{"formula": "AuY3N", "sg": "Pm-3m", "xc": "r2SCAN meta-GGA", "real relative permittivity (n² − k²) at 633 nm": 8.6, "imaginary permittivity ε″ at 633 nm": 9.8}
{"formula": "AgMnSrP", "sg": "P4/nmm", "xc": "r2SCAN meta-GGA", "E_f [eV atom⁻¹]": -0.68}
{"formula": "Ti3SiC2/Ga2AsP (110) Schottky junction", "xc": "r²SCAN with HSE06 band edges", "remark": "this method failed a lab check: a barrier's change between two contacts on one III–V crystal; this method failed a lab check: a barrier's change between two nitrides or other such compounds on Si or Ge", "n-SBH [eV]": 0.76, "p-SBH [eV]": 1.04}
{"formula": "Ni5GeP2", "sg": "Immm", "xc": "r2SCAN meta-GGA", "remark": "metallic, and in good metals electrons carry most of the heat", "Pugh's ratio B/G": 3.14, "longitudinal wave velocity [km s⁻¹]": 5.83, "shear sound velocity [km s⁻¹]": 2.76, "Debye-averaged speed of sound [km s⁻¹]": 3.10, "Debye temperature [K]": 406, "minimum lattice thermal conductivity [W m-1 K-1]": 1.2}
{"formula": "CoHf2As2", "sg": "P63/mmc", "xc": "r2SCAN meta-GGA", "Vzz at the Hf nucleus [×10²¹ V/m²]": -4.85, "η of the EFG at Hf": 0.00, "magnitude of the Hf quadrupole coupling constant [MHz]": 395, "maximum hafnium nuclear quadrupole resonance (NQR) frequency [MHz]": 84.7, "Vzz at the Co nucleus [×10²¹ V/m²]": 6.37, "η of the EFG at Co": 0.00}
{"formula": "Lu3Se2SF3", "sg": "R32", "xc": "r2SCAN meta-GGA", "computed energy gap [eV]": 2.21}
{"formula": "AlScCO", "sg": "P63mc", "case": "uniaxially strained by +1.6% along [1-100]", "xc": "HSE06+BSE", "binding energy of the lowest zero-momentum exciton [eV]": 0.308, "n_BSE(589 nm)": 3.022}
{"formula": "Ce2CI2", "sg": "R-3m", "xc": "r²SCAN+rVV10", "unsigned on-site spin magnetic moment (Ce, w/ SOC) [μB]": 0.78, "unsigned on-site spin magnetic moment (C, w/ SOC) [μB]": 0.18, "net spin magnetisation including spin-orbit coupling [μB per formula unit]": 1.86}
{"formula": "Al4Pt4Ca3", "sg": "I-43m", "xc": "r2SCAN meta-GGA", "B0 [GPa]": 88}
{"formula": "Zn2BaGeSi", "sg": "I4mm", "case": "Sr substitutional on Ba, 1 of 5 replaced", "xc": "PET-OMAD-S (machine-learned potential)", "substitution energy E_sub [eV]": 0.04}
{"formula": "In2Ge2O7 (indium digermanate)", "sg": "Fd-3m", "case": "Sb substitutional on Ge", "xc": "HSE06 hybrid DFT", "remark": "further charges may be stable", "(+/0) charge transition level above the VBM [eV]": 3.09, "(+/0) charge transition level below the CBM [eV]": 0.00}
{"formula": "ScGdO2", "sg": "R-3m", "xc": "HSE06 hybrid DFT", "total magnetic moment per atom [μB/atom]": 1.75}